Computed values

tetragonal WSi2 in I4/mmm by r²SCAN, with independent particles -> optical constant k of the film at 365 nm 2.44, film n at 365 nm 4.51
orthorhombic calcium ruthenium iridium boride (CaRu2IrB2) in Cmmm by r²SCAN, with independent particles -> optical constant k of the film at 365 nm 2.16, film n at 365 nm 2.83
antiperovskite Er3TlC by r²SCAN, with independent particles -> optical constant k of the film at 365 nm 2.74, film n at 365 nm 2.54
monoclinic Fe7Al3 intermetallic in C2/m by r²SCAN, with independent particles -> optical constant k of the film at 365 nm 2.51, film n at 365 nm 2.08